Calculated properties

Compound, Symmetry, Method, Result
Ag4Al5, I4/mmm, EAM (force field), volume of the conventional unit cell (18 atoms) 300.3 Å³
HgPd₁₂Ti₃, P4/mmm, r²SCAN, unit cell volume 242.1 Å³; number of formula units Z 1
CuKS₄Tb₂, Cmcm, r2SCAN+rVV10, unit cell volume (Z = 4) 721.0 Å³
AsCa₂LaO₆, Cmc2₁, r²SCAN, unit cell volume 588.8 Å³; number of atoms in the cell 40
RhGe (rhodium germanide), Pnma, r²SCAN, volume of the unit cell 120.7 Å³; number of atoms in the cell 8
BHfSTi, P-3m1, GGA-PBEsol, cell volume 113.4 Å³; number of formula units Z 2
AuFeHfSi₂, I-4m2, PET-OMat-S (machine-learned potential), volume of the unit cell 152.5 Å³; number of atoms in the cell 10
HfO₄W, P2₁, GGA-PBE, volume of the unit cell (12 atoms) 133.4 Å³
Cd₂I₆Pd, F222, GGA-PBE, volume of the conventional unit cell 5933 Å³; number of atoms in the cell 72; volume per atom 82.40 Å³
Ho₂O₆W, P2/c, r²SCAN, cell volume V (Z = 4) 439.9 Å³; volume per atom 12.22 Å³
Ca₃Sr₄, I4/mmm, r²SCAN, unit cell volume 705.9 Å³; number of formula units Z 2; volume per atom 50.42 Å³
GaAlNSb, R3m, GGA-PBE, "unit cell volume (hexagonal axes, Z = 3) 225.1 Å³"